Computed values

| Crystal | Symmetry | System | Theory | Cleavage energy [meV/Å^2] | Tensile surface stress τ averaged over in-plane directions [N/m] |
|---|---|---|---|---|---|
| Ni2Te | P-3m1 | (0001) surface, ending in Te over Ni | r²SCAN+rVV10 | 29.7 | 0.1 |